Calculations on Sr<sub>2</sub>Cu<sub>2</sub>CoO<sub>2</sub>S<sub>2</sub> (I4/mmm, #139) with vdW-DF (remark: other calculations of this phase find no net moment) yield a net moment per formula unit of 2.23 μB.
With r2SCAN, we obtain for cesium copper arsenide (CsCu<sub>4</sub>As<sub>2</sub>) (R-3m, #166) a total magnetic moment per formula unit of 0.00 μB.
With r2SCAN, we obtain for chalcopyrite LiGaSe<sub>2</sub> a magnetic moment of 0.00 μB/formula unit.
With HSE06, we obtain for calcium magnesium copper arsenide (CaMg<sub>2</sub>Cu<sub>3</sub>As<sub>3</sub>) (R3m, #160) a magnetic moment of 0.00 μB per formula unit.
With LDA, we obtain for cerium cobalt antimonide (CeCoSb<sub>2</sub>) (P4/nmm, #129) a total spin moment per formula unit of 0.82 μB.
With r²SCAN+rVV10, we obtain for Cs<sub>2</sub>Ca<sub>2</sub>BrCl<sub>5</sub> (I4/mmm, #139) a total spin moment of 0.00 μB per formula unit.
With PBEsol, we obtain for La5Ni2Ir3 (Immm) a total magnetic moment of 0.00 μB per formula unit.
With r2SCAN, we obtain for the Pu-Ga compound PuGa<sub>4</sub> (Imma, #74) a net magnetic moment of 0.00 μB/formula unit.